{"formula": "CoSn2 intermetallic", "sg": "Fm-3m, #225", "case": "(001) in-plane biaxial strain of -1%", "xc": "PBEsol", "remark": "without LO-TO splitting", "top optical phonon [cm-1]": 191}
{"formula": "cesium potassium chloride (CsK3Cl4)", "sg": "Cmmm, #65", "case": "(010) in-plane biaxial strain of +3%", "xc": "r²SCAN", "remark": "without LO-TO splitting", "top optical phonon [cm-1]": 165}
{"formula": "europium iridium silver hydride (EuIrAgH6)", "sg": "F-43m, #216", "xc": "r²SCAN", "remark": "without LO-TO splitting", "top optical phonon [cm-1]": 2018}
{"formula": "F1 Pr1 Se1", "sg": "P4/nmm, #129", "case": "fixed PrSF cell", "xc": "SevenNet-l3i5 (machine-learned potential)", "remark": "without LO-TO splitting", "top optical phonon [cm-1]": 318}
{"formula": "KSmPdO3", "sg": "C2/m", "xc": "HSE06", "remark": "without LO-TO splitting", "top optical phonon [cm-1]": 680}
{"formula": "F8 Mn1 Sb2", "sg": "C2/m, #12", "xc": "r²SCAN+U+rVV10", "remark": "without LO-TO splitting", "top optical phonon [cm-1]": 536}
{"formula": "BaZn3V2O8(OH)2", "sg": "R-3m", "xc": "r²SCAN", "remark": "has imaginary modes; without LO-TO splitting", "top optical phonon [cm-1]": 3034}
{"formula": "S2 Se4 Sn1 Zr2", "sg": "P3m1, #156", "xc": "rVV10", "remark": "without LO-TO splitting", "top optical phonon [cm-1]": 303}